Calculated properties

compound  symmetry  case  theory  remark  result
InAlO3  P63/mmc  electrons  r2SCAN + spin-orbit coupling  -  Seebeck coefficient S at T = 900 K and doping concentration 1e+18 cm⁻³ -481 uV/K; Seebeck coefficient S at T = 900 K and doping concentration 1e+19 cm⁻³ -286 uV/K; Seebeck coefficient S at T = 900 K and doping concentration 1e+20 cm⁻³ -119 uV/K
InP5  Pmc21  electrons  HSE06 + spin-orbit coupling  -  Seebeck coefficient S at T = 900 K and doping concentration 1e+18 cm⁻³ -427 uV/K; Seebeck coefficient S at T = 900 K and doping concentration 1e+19 cm⁻³ -453 uV/K; Seebeck coefficient S at T = 900 K and doping concentration 1e+20 cm⁻³ -269 uV/K; Seebeck coefficient S at T = 900 K and doping concentration 1e+21 cm⁻³ -124 uV/K
Sr2HfS4  Pbam  holes  HSE06 + spin-orbit coupling  -  Seebeck coefficient S at T = 900 K and doping concentration 1e+18 cm⁻³ 650 uV/K; Seebeck coefficient S at T = 900 K and doping concentration 1e+19 cm⁻³ 452 uV/K; Seebeck coefficient S at T = 900 K and doping concentration 1e+20 cm⁻³ 264 uV/K; Seebeck coefficient S at T = 900 K and doping concentration 1e+21 cm⁻³ 114 uV/K
orthorhombic CaHfO3  Pnma  electrons as charge carriers  r2SCAN + spin-orbit coupling  -  Seebeck coefficient S at T = 900 K and doping concentration 1e+18 cm⁻³ -710 uV/K; Seebeck coefficient S at T = 900 K and doping concentration 1e+19 cm⁻³ -513 uV/K; Seebeck coefficient S at T = 900 K and doping concentration 1e+20 cm⁻³ -321 uV/K; Seebeck coefficient S at T = 900 K and doping concentration 1e+21 cm⁻³ -157 uV/K
BiGeF5  P1  holes  HSE06 + spin-orbit coupling  -  Seebeck coefficient S at T = 900 K and doping concentration 1e+18 cm⁻³ 798 uV/K; Seebeck coefficient S at T = 900 K and doping concentration 1e+19 cm⁻³ 600 uV/K; Seebeck coefficient S at T = 900 K and doping concentration 1e+20 cm⁻³ 401 uV/K; Seebeck coefficient S at T = 900 K and doping concentration 1e+21 cm⁻³ 204 uV/K
half-Heusler LuNiSb  F-43m  holes  HSE06 + spin-orbit coupling  -  Seebeck coefficient S at T = 900 K and doping concentration 1e+18 cm⁻³ 27 uV/K; Seebeck coefficient S at T = 900 K and doping concentration 1e+19 cm⁻³ 95 uV/K; Seebeck coefficient S at T = 900 K and doping concentration 1e+20 cm⁻³ 184 uV/K; Seebeck coefficient S at T = 900 K and doping concentration 1e+21 cm⁻³ 67 uV/K
orthorhombic WGe2  Pnma  electrons as charge carriers  r2SCAN + spin-orbit coupling  The undoped crystal's own electrons and holes change the coefficient by 10 μV/K or more up to 10²⁰ per cm³ at 300 K, up to 10²¹ at 600 K and up to 10²¹ at 900 K, and the second set's often at heavier doping and lower temperature too. Those values, of which some even have their sign reversed, hang on the overlap, and on giving electrons and holes the same relaxation time. HSE06 gives these bands no gap  Seebeck coefficient S at T = 900 K and doping concentration 1e+19 cm⁻³ 4 uV/K; Seebeck coefficient S at T = 900 K and doping concentration 1e+20 cm⁻³ 0 uV/K; Seebeck coefficient S at T = 900 K and doping concentration 1e+21 cm⁻³ -41 uV/K
rhombohedral CdAlBiTe  R3m  hole transport  r2SCAN + spin-orbit coupling  The undoped crystal's own electrons and holes change the coefficient by 10 μV/K or more up to 10¹⁸ per cm³ at 300 K, up to 10¹⁹ at 600 K and up to 10¹⁹ at 900 K, and the second set's often at heavier doping and lower temperature too. Those values, of which some even have their sign reversed, hang on the gap, and on giving electrons and holes the same relaxation time. r2SCAN can close a real gap. HSE06 gives these bands a gap of 0.08 eV  Seebeck coefficient S at T = 900 K and doping concentration 1e+18 cm⁻³ -33 uV/K; Seebeck coefficient S at T = 900 K and doping concentration 1e+19 cm⁻³ 122 uV/K; Seebeck coefficient S at T = 900 K and doping concentration 1e+20 cm⁻³ 150 uV/K
tetragonal YIn(PO4)2  I-4m2  hole transport  HSE06 + spin-orbit coupling  -  Seebeck coefficient S at T = 900 K and doping concentration 1e+18 cm⁻³ 855 uV/K; Seebeck coefficient S at T = 900 K and doping concentration 1e+19 cm⁻³ 657 uV/K; Seebeck coefficient S at T = 900 K and doping concentration 1e+20 cm⁻³ 459 uV/K; Seebeck coefficient S at T = 900 K and doping concentration 1e+21 cm⁻³ 267 uV/K
monoclinic SrHf(AsO4)2  C2/m  hole transport  r2SCAN + spin-orbit coupling  -  Seebeck coefficient S at T = 900 K and doping concentration 1e+18 cm⁻³ 826 uV/K; Seebeck coefficient S at T = 900 K and doping concentration 1e+19 cm⁻³ 627 uV/K; Seebeck coefficient S at T = 900 K and doping concentration 1e+20 cm⁻³ 429 uV/K; Seebeck coefficient S at T = 900 K and doping concentration 1e+21 cm⁻³ 229 uV/K
half-Heusler VRuSb  F-43m  electrons  r2SCAN + spin-orbit coupling  The undoped crystal's own electrons and holes change the coefficient by 10 μV/K or more up to 10¹⁹ per cm³ at 600 K and up to 10²⁰ at 900 K, and the second set's often at heavier doping and lower temperature too. Those values hang on the gap, and on giving electrons and holes the same relaxation time. HSE06 gives these bands a gap of 1.05 eV  Seebeck coefficient S at T = 900 K and doping concentration 1e+18 cm⁻³ -34 uV/K; Seebeck coefficient S at T = 900 K and doping concentration 1e+19 cm⁻³ -90 uV/K; Seebeck coefficient S at T = 900 K and doping concentration 1e+20 cm⁻³ -287 uV/K; Seebeck coefficient S at T = 900 K and doping concentration 1e+21 cm⁻³ -192 uV/K
Y2CuInS4  Cmcm  electrons  r2SCAN + spin-orbit coupling  The undoped crystal's own electrons and holes change the coefficient by 10 μV/K or more up to 10¹⁸ per cm³ at 900 K, and the second set's often at heavier doping and lower temperature too. Those values hang on the gap, and on giving electrons and holes the same relaxation time. r2SCAN usually makes a gap too narrow. HSE06 gives these bands a gap of 1.35 eV  Seebeck coefficient S at T = 900 K and doping concentration 1e+18 cm⁻³ -440 uV/K; Seebeck coefficient S at T = 900 K and doping concentration 1e+19 cm⁻³ -443 uV/K; Seebeck coefficient S at T = 900 K and doping concentration 1e+20 cm⁻³ -252 uV/K; Seebeck coefficient S at T = 900 K and doping concentration 1e+21 cm⁻³ -76 uV/K
tetragonal Ca2MgBiN  P4/mmm  electrons as charge carriers  HSE06 + spin-orbit coupling  -  Seebeck coefficient S at T = 900 K and doping concentration 1e+18 cm⁻³ 4 uV/K; Seebeck coefficient S at T = 900 K and doping concentration 1e+19 cm⁻³ -6 uV/K; Seebeck coefficient S at T = 900 K and doping concentration 1e+20 cm⁻³ -71 uV/K
tetragonal PbTiO3  P4mm  electrons  r2SCAN + spin-orbit coupling  -  Seebeck coefficient S at T = 900 K and doping concentration 1e+18 cm⁻³ -706 uV/K; Seebeck coefficient S at T = 900 K and doping concentration 1e+19 cm⁻³ -508 uV/K; Seebeck coefficient S at T = 900 K and doping concentration 1e+20 cm⁻³ -310 uV/K; Seebeck coefficient S at T = 900 K and doping concentration 1e+21 cm⁻³ -119 uV/K
In6MoO12  R-3  electrons  r2SCAN + spin-orbit coupling  -  Seebeck coefficient S at T = 900 K and doping concentration 1e+18 cm⁻³ -808 uV/K; Seebeck coefficient S at T = 900 K and doping concentration 1e+19 cm⁻³ -610 uV/K; Seebeck coefficient S at T = 900 K and doping concentration 1e+20 cm⁻³ -411 uV/K; Seebeck coefficient S at T = 900 K and doping concentration 1e+21 cm⁻³ -212 uV/K
orthorhombic Y2W3O12  -  electrons as charge carriers  r2SCAN + spin-orbit coupling  -  Seebeck coefficient S at T = 900 K and doping concentration 1e+18 cm⁻³ -724 uV/K; Seebeck coefficient S at T = 900 K and doping concentration 1e+19 cm⁻³ -525 uV/K; Seebeck coefficient S at T = 900 K and doping concentration 1e+20 cm⁻³ -327 uV/K; Seebeck coefficient S at T = 900 K and doping concentration 1e+21 cm⁻³ -133 uV/K
monoclinic Y3SbO3  C2/m  hole transport  HSE06 + spin-orbit coupling  -  Seebeck coefficient S at T = 900 K and doping concentration 1e+18 cm⁻³ 550 uV/K; Seebeck coefficient S at T = 900 K and doping concentration 1e+19 cm⁻³ 448 uV/K; Seebeck coefficient S at T = 900 K and doping concentration 1e+20 cm⁻³ 254 uV/K; Seebeck coefficient S at T = 900 K and doping concentration 1e+21 cm⁻³ 76 uV/K
rhombohedral RbYS2  R-3m  electrons as charge carriers  r2SCAN + spin-orbit coupling  -  Seebeck coefficient S at T = 900 K and doping concentration 1e+18 cm⁻³ -681 uV/K; Seebeck coefficient S at T = 900 K and doping concentration 1e+19 cm⁻³ -483 uV/K; Seebeck coefficient S at T = 900 K and doping concentration 1e+20 cm⁻³ -288 uV/K; Seebeck coefficient S at T = 900 K and doping concentration 1e+21 cm⁻³ -118 uV/K
monoclinic Pb2Ti3O8  C2/m  hole transport  HSE06 + spin-orbit coupling  -  Seebeck coefficient S at T = 900 K and doping concentration 1e+18 cm⁻³ 604 uV/K; Seebeck coefficient S at T = 900 K and doping concentration 1e+19 cm⁻³ 406 uV/K; Seebeck coefficient S at T = 900 K and doping concentration 1e+20 cm⁻³ 217 uV/K; Seebeck coefficient S at T = 900 K and doping concentration 1e+21 cm⁻³ 77 uV/K
rhombohedral Cu2MgSe2  R-3m  hole transport  HSE06 + spin-orbit coupling  -  Seebeck coefficient S at T = 900 K and doping concentration 1e+18 cm⁻³ 739 uV/K; Seebeck coefficient S at T = 900 K and doping concentration 1e+19 cm⁻³ 542 uV/K; Seebeck coefficient S at T = 900 K and doping concentration 1e+20 cm⁻³ 348 uV/K; Seebeck coefficient S at T = 900 K and doping concentration 1e+21 cm⁻³ 168 uV/K
trigonal La3Ga2AlO9  P-3m1  hole transport  HSE06 + spin-orbit coupling  -  Seebeck coefficient S at T = 900 K and doping concentration 1e+18 cm⁻³ 884 uV/K; Seebeck coefficient S at T = 900 K and doping concentration 1e+19 cm⁻³ 686 uV/K; Seebeck coefficient S at T = 900 K and doping concentration 1e+20 cm⁻³ 487 uV/K; Seebeck coefficient S at T = 900 K and doping concentration 1e+21 cm⁻³ 292 uV/K
tetragonal Ba2OTe  P4/nmm  electrons as charge carriers  HSE06 + spin-orbit coupling  -  Seebeck coefficient S at T = 900 K and doping concentration 1e+18 cm⁻³ -528 uV/K; Seebeck coefficient S at T = 900 K and doping concentration 1e+19 cm⁻³ -331 uV/K; Seebeck coefficient S at T = 900 K and doping concentration 1e+20 cm⁻³ -150 uV/K
rhombohedral PbZrO3  R-3  electrons as charge carriers  HSE06 + spin-orbit coupling  -  Seebeck coefficient S at T = 900 K and doping concentration 1e+18 cm⁻³ -779 uV/K; Seebeck coefficient S at T = 900 K and doping concentration 1e+19 cm⁻³ -581 uV/K; Seebeck coefficient S at T = 900 K and doping concentration 1e+20 cm⁻³ -382 uV/K; Seebeck coefficient S at T = 900 K and doping concentration 1e+21 cm⁻³ -184 uV/K
tetragonal BaAlGeF  P4/nmm  hole transport  r2SCAN + spin-orbit coupling  The undoped crystal's own electrons and holes change the coefficient by 10 μV/K or more up to 10²⁰ per cm³ at 300 K, up to 10²¹ at 600 K and up to 10²¹ at 900 K, and the second set's often at heavier doping and lower temperature too. Those values hang on the overlap, and on giving electrons and holes the same relaxation time. r2SCAN can close a real gap. HSE06 gives these bands no gap  Seebeck coefficient S at T = 900 K and doping concentration 1e+18 cm⁻³ 34 uV/K; Seebeck coefficient S at T = 900 K and doping concentration 1e+19 cm⁻³ 35 uV/K; Seebeck coefficient S at T = 900 K and doping concentration 1e+20 cm⁻³ 41 uV/K; Seebeck coefficient S at T = 900 K and doping concentration 1e+21 cm⁻³ 47 uV/K
hexagonal Ba3YB9O18  P63/m  electrons as charge carriers  r2SCAN + spin-orbit coupling  -  Seebeck coefficient S at T = 900 K and doping concentration 1e+18 cm⁻³ -547 uV/K; Seebeck coefficient S at T = 900 K and doping concentration 1e+19 cm⁻³ -350 uV/K; Seebeck coefficient S at T = 900 K and doping concentration 1e+20 cm⁻³ -161 uV/K
orthorhombic Ba(OCN)I  Pnma  hole transport  HSE06 + spin-orbit coupling  -  Seebeck coefficient S at T = 900 K and doping concentration 1e+18 cm⁻³ 736 uV/K; Seebeck coefficient S at T = 900 K and doping concentration 1e+19 cm⁻³ 538 uV/K; Seebeck coefficient S at T = 900 K and doping concentration 1e+20 cm⁻³ 340 uV/K; Seebeck coefficient S at T = 900 K and doping concentration 1e+21 cm⁻³ 147 uV/K
LaGaO3  Imma  holes  HSE06 + spin-orbit coupling  -  Seebeck coefficient S at T = 900 K and doping concentration 1e+18 cm⁻³ 870 uV/K; Seebeck coefficient S at T = 900 K and doping concentration 1e+19 cm⁻³ 671 uV/K; Seebeck coefficient S at T = 900 K and doping concentration 1e+20 cm⁻³ 473 uV/K; Seebeck coefficient S at T = 900 K and doping concentration 1e+21 cm⁻³ 276 uV/K
rhombohedral Zn2In2S5  R3m  hole transport  r2SCAN + spin-orbit coupling  The undoped crystal's own electrons and holes change the coefficient by 10 μV/K or more up to 10¹⁹ per cm³ at 600 K and up to 10¹⁹ at 900 K, and the second set's often at heavier doping and lower temperature too. Those values, of which some even have their sign reversed, hang on the gap, and on giving electrons and holes the same relaxation time. r2SCAN usually makes a gap too narrow. HSE06 gives these bands a gap of 0.85 eV  Seebeck coefficient S at T = 900 K and doping concentration 1e+18 cm⁻³ -96 uV/K; Seebeck coefficient S at T = 900 K and doping concentration 1e+19 cm⁻³ 133 uV/K; Seebeck coefficient S at T = 900 K and doping concentration 1e+20 cm⁻³ 243 uV/K; Seebeck coefficient S at T = 900 K and doping concentration 1e+21 cm⁻³ 62 uV/K
tetragonal GeS2  P42/nmc  hole transport  HSE06 + spin-orbit coupling  -  Seebeck coefficient S at T = 900 K and doping concentration 1e+18 cm⁻³ 796 uV/K; Seebeck coefficient S at T = 900 K and doping concentration 1e+19 cm⁻³ 598 uV/K; Seebeck coefficient S at T = 900 K and doping concentration 1e+20 cm⁻³ 400 uV/K; Seebeck coefficient S at T = 900 K and doping concentration 1e+21 cm⁻³ 203 uV/K
trigonal SrMg2BiSb  P3m1  hole transport  HSE06 + spin-orbit coupling  -  Seebeck coefficient S at T = 900 K and doping concentration 1e+18 cm⁻³ 424 uV/K; Seebeck coefficient S at T = 900 K and doping concentration 1e+19 cm⁻³ 350 uV/K; Seebeck coefficient S at T = 900 K and doping concentration 1e+20 cm⁻³ 176 uV/K
KSb2(PO4)(SO4)2  P-1  holes  HSE06 + spin-orbit coupling  -  Seebeck coefficient S at T = 900 K and doping concentration 1e+18 cm⁻³ 784 uV/K; Seebeck coefficient S at T = 900 K and doping concentration 1e+19 cm⁻³ 585 uV/K; Seebeck coefficient S at T = 900 K and doping concentration 1e+20 cm⁻³ 387 uV/K; Seebeck coefficient S at T = 900 K and doping concentration 1e+21 cm⁻³ 187 uV/K
monoclinic Ir4Si5  P21/m  electrons as charge carriers  HSE06 + spin-orbit coupling  -  Seebeck coefficient S at T = 900 K and doping concentration 1e+18 cm⁻³ -3 uV/K; Seebeck coefficient S at T = 900 K and doping concentration 1e+19 cm⁻³ -3 uV/K; Seebeck coefficient S at T = 900 K and doping concentration 1e+20 cm⁻³ -3 uV/K; Seebeck coefficient S at T = 900 K and doping concentration 1e+21 cm⁻³ -1 uV/K